Crystal & Symmetry & Case & Functional & Result \\
\hline
BePo & F-43m & - & HSE06+D3 & magnetic moment per atom 0.0 μB/atom \\
Pm-3m KMgF3(100) on P4/nmm LaCuOS(001) & - & - & r2SCAN+rVV10 & work of separation 0.858 J m⁻²; shortest interfacial contact distance 2.09 Å; dipole-induced potential shift at the interface -1.94 eV \\
triclinic Cu$_{2}$Fe$_{3}$SbP$_{6}$O$_{24}$ & P1, triclinic & - & r2SCAN+U & magnitude of the Cu spin magnetic moment with spin-orbit coupling 0.72 μB; magnitude of the Fe spin magnetic moment with spin-orbit coupling 4.01 μB; net μ$_{spin}$ (SOC) 5.00 μB per formula unit \\
monoclinic Bi$_{3}$SbS$_{6}$ & P2$_{1}$/m, monoclinic & - & G0W0 with spin-orbit coupling & calculated band gap 1.3 eV \\
trigonal Ga$_{3}$NPAs & P3m1, trigonal & at 15 GPa & DFT-PBEsol & a-axis lattice constant 3.515 Å; lattice parameter c 8.838 Å; calculated density 5.779 g/cm^3; mean nearest-neighbour distance 2.102 Å; shortest P–X distance (X in the first shell) 2.218 Å; longest P–neighbour distance in the first coordination sphere 2.224 Å \\
trigonal ordered Ta$_{0.5}$Nb$_{0.5}$N & P$\bar{3}$m1, trigonal & +1.5% (11$\bar{2}$0) biaxial strain & DFT (r2SCAN) & a-axis lattice constant 2.944 Å; lattice parameter c 5.956 Å; calculated density 11.36 g/cm^3; mean nearest-neighbour distance 2.237 Å; shortest Nb–X distance (X in the first shell) 2.271 Å; longest Nb–neighbour distance in the first coordination sphere 2.281 Å \\
hexagonal AcTeF & P6$_{3}$/mmc, hexagonal & - & r2SCAN+rVV10 & atomic volume 26 Å³ per atom \\
orthorhombic Zn$_{2}$PtCa & Cmcm, orthorhombic & - & DFT (r2SCAN) & second-order elastic constant C$_{44}$ 22.9 GPa; second-order elastic constant C$_{55}$ 29.8 GPa; second-order elastic constant C$_{66}$ 25.2 GPa \\